Computed values

- Rh3Bi in Pm-3m: r2SCAN meta-GGA elastic constant C<sub>11</sub> 301 GPa, elastic constant C<sub>12</sub> 150 GPa, elastic constant C<sub>44</sub> 110 GPa